Simulation summary

[DFT (r2SCAN)] TiAs2 (Pnma): nearest neighbours (As–As) = 2.56 Å, nearest neighbours (Ti–As) = 2.63 Å
[r2SCAN+rVV10 with HSE06 band edges] NiAl (110) (Pm-3m) contact to BiOF (001) (P4/nmm) (remark: this method failed a lab check: a barrier's change between two metals on one substrate): hole barrier = 3.90 eV